DFT results

Formula; Space group; Method; Remark; Magnetic moment [μB per formula unit]
HfWN₃; Cmcm, #63; r²SCAN; -; 0.00
NbOI2; C2; r2SCAN+rVV10; -; 0.00
K₃LuCl₆; R3, #146; GGA-PBE; -; 0.00
MgPtSi; Pnma, #62; GGA-PBE; -; 0.00
CsMnSb; P4/nmm, #129; HSE; -; 0.00
Y₄CoCu₃; P4/mmm, #123; r²SCAN; -; 0.87
Sr₂IrTaO₆; P6₃/mmc, #194; r²SCAN; -; 0.00
FeCoNi; P3m1; LDA; another spin order may be lower; 4.60
LaFe₂Ga; P6₃/mmc, #194; GGA-PBEsol; "doubtful; another spin order may be lower"; 2.31
Ba₈ZrTi₇O₂₄; I4mm, #107; r2SCANh; -; 0.00
CrFeHfSn2; P21/c; GGA-PBE; -; 0.00
LiCoPO₄ (lithium cobalt phosphate); P2₁, #4; r2SCAN+U; the magnetic order is undecided; 3.00
rutile-type ruthenium(IV) oxide; -; rev-vdW-DF2; -; 0.00
Rb₂OsCl₄Br₂; I4/mmm, #139; LDA; another spin order may be lower; 2.03
GeV₂S₅; C2, #5; r2SCAN+rVV10; -; 0.00
MoPt2-type VPt2; Immm; vdW-DF-cx; -; 0.00